{"compound": "MnFe6In3GaTiO18", "space_group": "Pnn2", "method": "r2SCAN+U", "cell volume [Å³]": 679.2, "number of formula units Z": 2}
{"compound": "wurtzite CdO", "method": "PBEsol", "unit-cell volume [Å³]": 65.17, "number of atoms in the cell": 4}
{"compound": "Ti4IrZn3", "space_group": "P4/mmm", "method": "r2SCAN+SOC", "volume of the unit cell (Z = 1) [Å³]": 120.8, "volume per atom [Å³]": 15.10}
{"compound": "Ca4S3Se", "space_group": "P4/mmm", "method": "TM", "cell volume V [Å³]": 188.8, "number of formula units Z": 1}